First-principles data

Formula  Space group  Functional  Result
Hf3Rh  Pm-3n  BLYP  volume of the conventional unit cell (Z = 2) 162.4 Å³
X2-Y2SiO5  C2/c  DFT (r2SCAN)  unit cell volume 858.2 Å³; number of formula units Z 8